Calculated properties

Compound  Space group  System  Functional  Remark  Result
ScLaNa2SeS3  Pm  biaxially strained by +2% in the (010) plane  GGA-PBEsol  without LO-TO splitting  top optical phonon 268 cm⁻¹
SrCu3Zr4O12  Im-3  -  r²SCAN  -  bulk over shear modulus 2.10; longitudinal sound speed 7.50 km/s; transverse sound speed 4.04 km/s; mean sound speed 4.51 km/s; Debye temperature 589 K; minimum lattice thermal conductivity 1.7 W/(m K)
Al3Pd2U  P6/mmm  (21-31) surface plane  r²SCAN  -  work function 4.03 eV
NbAlO3  Pca21  -  r²SCAN  -  theoretical least direct gap 1.77 eV